Computed values

1. BaCuNpS4 (space group P21/m): DFT (r2SCAN) ΔE_hull 64 meV/atom, cohesion energy 4.75 eV atom⁻¹, density of states at the Fermi energy 0.28 per eV per atom, γ_bare 4.62 mJ/(mol K²), density 5.94 g/cc, DFT+SOC formation energy -1.579 eV atom⁻¹
2. Zr2Pd2Ga3 (space group C2/m): DFT (r2SCAN) ΔE_hull 59 meV/atom, cohesion energy 4.71 eV atom⁻¹, density of states at the Fermi energy 0.37 per eV per atom, γ_bare 6.02 mJ/(mol K²), density 8.37 g/cc
3. Ca2PtGa7 (space group P-4m2): DFT (r2SCAN) ΔE_hull 39 meV/atom, cohesion energy 3.52 eV atom⁻¹, density of states at the Fermi energy 0.29 per eV per atom, γ_bare 6.8 mJ/(mol K²), density 6.59 g/cc, DFT+SOC formation energy -0.542 eV atom⁻¹
4. Ni8Ga2Sb (space group C2/m): DFT (r2SCAN) ΔE_hull 70 meV/atom, cohesion energy 4.31 eV atom⁻¹, density of states at the Fermi energy 0.81 per eV per atom, γ_bare 20.9 mJ/(mol K²), density 9.39 g/cc, DFT+SOC formation energy -0.178 eV atom⁻¹
5. Pd4InSe8 (space group F-43m): DFT (r2SCAN) ΔE_hull 85 meV/atom, cohesion energy 3.33 eV atom⁻¹, density of states at the Fermi energy 0.69 per eV per atom, γ_bare 20.9 mJ/(mol K²), density 6.32 g/cc
6. La2Pt4In3 (space group Cmce): DFT (r2SCAN) ΔE_hull 31 meV/atom, cohesion energy 5.14 eV atom⁻¹, density of states at the Fermi energy 0.50 per eV per atom, γ_bare 10.71 mJ/(mol K²), density 12.01 g/cc, DFT+SOC formation energy -0.919 eV atom⁻¹
7. HfPtCu (space group I4mm): DFT (r2SCAN) ΔE_hull 37 meV/atom, cohesion energy 6.10 eV atom⁻¹, density of states at the Fermi energy 0.33 per eV per atom, γ_bare 2.31 mJ/(mol K²), density 15.03 g/cc, DFT+SOC formation energy -0.780 eV atom⁻¹
8. ordered Ba0.5Sr0.5Cu (space group P63mc): r2SCAN+rVV10 ΔE_hull 5 meV/atom, cohesion energy 3.14 eV atom⁻¹, density of states at the Fermi energy 0.46 per eV per atom, γ_bare 2.16 mJ/(mol K²), density 4.49 g/cc
9. ErCu4Ag (space group F-43m): DFT (r2SCAN) ΔE_hull 0.0 meV/atom, density of states at the Fermi energy 0.56 per eV per atom, γ_bare 7.98 mJ/(mol K²), density 10.07 g/cc
10. Mn2Pd3Pt (space group Cmmm): DFT (r2SCAN) ΔE_hull 27 meV/atom, cohesion energy 4.54 eV atom⁻¹, density of states at the Fermi energy 0.35 per eV per atom, γ_bare 4.98 mJ/(mol K²), density 11.61 g/cc, DFT+SOC formation energy -0.459 eV atom⁻¹
11. CeScI4 (space group P2/m): r2SCAN+rVV10 ΔE_hull 62 meV/atom, cohesion energy 3.78 eV atom⁻¹, density of states at the Fermi energy 0.56 per eV per atom, γ_bare 7.86 mJ/(mol K²), density 5.14 g/cc, DFT+SOC formation energy -1.366 eV atom⁻¹
12. YRh2Ga3 (space group Cmcm): DFT (r2SCAN) ΔE_hull 46 meV/atom, cohesion energy 4.73 eV atom⁻¹, density of states at the Fermi energy 0.36 per eV per atom, γ_bare 5.10 mJ/(mol K²), density 8.13 g/cc
13. Mg5Ga3 (space group Fmmm): DFT (r2SCAN) ΔE_hull 67 meV/atom, cohesion energy 2.23 eV atom⁻¹, density of states at the Fermi energy 0.35 per eV per atom, γ_bare 6.48 mJ/(mol K²), density 3.55 g/cc
14. CoO2 (space group Pnnm): r2SCAN+U ΔE_hull 128 meV/atom, density of states at the Fermi energy 0.02 per eV per atom, γ_bare 0.15 mJ/(mol K²), density 6.03 g/cc
15. Ba5AcS6 (space group C2/m): r2SCAN+rVV10 ΔE_hull 0.0 meV/atom, cohesion energy 5.22 eV atom⁻¹, density of states at the Fermi energy 0.22 per eV per atom, γ_bare 6.2 mJ/(mol K²), density 4.84 g/cc, DFT+SOC formation energy -2.436 eV atom⁻¹
16. Ba2Pd3AuIn4 (space group P-4m2): DFT (r2SCAN) ΔE_hull 22 meV/atom, cohesion energy 3.61 eV atom⁻¹, density of states at the Fermi energy 0.53 per eV per atom, γ_bare 12.6 mJ/(mol K²), density 8.25 g/cc, DFT+SOC formation energy -0.668 eV atom⁻¹
17. TcPt3 (space group I4/mmm): DFT (r2SCAN) ΔE_hull 54 meV/atom, cohesion energy 5.95 eV atom⁻¹, density of states at the Fermi energy 0.57 per eV per atom, γ_bare 5.36 mJ/(mol K²), density 18.92 g/cc, DFT+SOC formation energy -0.109 eV atom⁻¹
18. Ti3NbZn8 (space group P3m1): DFT (r2SCAN) ΔE_hull 21 meV/atom, cohesion energy 2.94 eV atom⁻¹, density of states at the Fermi energy 0.38 per eV per atom, γ_bare 10.8 mJ/(mol K²), density 7.12 g/cc
19. Pa2PuS3 (space group C2/m): DFT (r2SCAN) ΔE_hull 2 meV/atom, cohesion energy 6.02 eV atom⁻¹, density of states at the Fermi energy 1.19 per eV per atom, γ_bare 16.86 mJ/(mol K²), density 10.36 g/cc, DFT+SOC formation energy -1.877 eV atom⁻¹
20. NbV5Ga6 (space group P2/m): DFT (r2SCAN) ΔE_hull 42 meV/atom, cohesion energy 4.18 eV atom⁻¹, density of states at the Fermi energy 0.51 per eV per atom, γ_bare 14.3 mJ/(mol K²), density 7.20 g/cc
21. Nb2V4Si3C3 (space group C2/c): DFT (r2SCAN) ΔE_hull 57 meV/atom, cohesion energy 6.29 eV atom⁻¹, density of states at the Fermi energy 0.57 per eV per atom, γ_bare 16.1 mJ/(mol K²), density 5.89 g/cc
22. Y3MgAg (space group Cmcm): DFT (r2SCAN) ΔE_hull 59 meV/atom, cohesion energy 3.51 eV atom⁻¹, density of states at the Fermi energy 0.90 per eV per atom, γ_bare 10.60 mJ/(mol K²), density 4.85 g/cc
23. Sr2Au4In3Ge (space group P-4m2): DFT (r2SCAN) ΔE_hull 61 meV/atom, cohesion energy 3.39 eV atom⁻¹, density of states at the Fermi energy 0.40 per eV per atom, γ_bare 9.4 mJ/(mol K²), density 9.42 g/cc, DFT+SOC formation energy -0.570 eV atom⁻¹
24. SrPd6Pt6 (space group Immm): DFT (r2SCAN) ΔE_hull 43 meV/atom, cohesion energy 4.90 eV atom⁻¹, density of states at the Fermi energy 1.15 per eV per atom, γ_bare 35.4 mJ/(mol K²), density 14.39 g/cc, DFT+SOC formation energy -0.243 eV atom⁻¹